First-principles data

Q: What does r²SCAN give for YPt2Zn (Pnma, No. 62)?
A: The Bader volume averaged over Y sites is 14.4 Å³, the Bader volume averaged over Pt sites is 22.8 Å³ and the Bader volume averaged over Zn sites is 11.8 Å³.

Q: What does HSE06 give for a (10-1) slab of BaAg2SnSe2S2 (C2, No. 5) (SeS termination above Ag, from the bulk band edges)?
A: The conduction band minimum below the vacuum level is 4.00 eV.

Task: estimate the PET-OMat-S (machine-learned potential) result for ordered In0.5Ga0.5BP2 (C2, No. 5) (C2 order).
Answer: polycrystalline longitudinal elastic wave velocity vl 6.615 km s⁻¹, transverse sound velocity vt of the polycrystalline aggregate 3.799 km s⁻¹ and Debye temperature derived from elastic moduli 488.7 K

Task: estimate the r²SCAN result for GdCu2Si2 (I4/mmm, No. 139).
Answer: Gd 5d PDOS at EF (states/eV/Gd atom) 0.36, Gd 4f PDOS at EF (states/eV/Gd atom) 0.038, Cu 3d PDOS at EF (states/eV/Cu atom) 0.083 and Si 3p PDOS at EF (states/eV/Si atom) 0.23

Task: estimate the r2SCAN+rVV10 shifted to the HSE06 gap result for C22H16N2 (P-1, No. 2).
Answer: calculated onset energy in excess of the band gap Eg 0.35 eV, direct-transition absorption onset at α = 10 × 10⁴ cm⁻¹ 3.61 eV, absorption coefficient at 589 nm from direct transitions 0.00 per μm and ideal PCE at 0.5 μm absorber thickness (direct transitions only) 1.6 %

Q: What does M06-SX give for BaNiCl6 (R-3m, No. 166)?
A: The calculated minimum vertical band gap is 1.529 eV and the median optical transition energy is 3.823 eV.

Q: What does r²SCAN give for NiPt2Au (P4mm)?
A: The absorptive part of the interband relative permittivity at 3 eV is 11 and the absorptive part of the interband relative permittivity at 5 eV is 5.3.

Q: What does r²SCAN give for BaCeO3 (Imma)?
A: The n(O 2p) per atom summed over filled states is 4.9 and the barycentre of the filled part of the O 2p band referenced to the valence band edge Ev is -1.39 eV.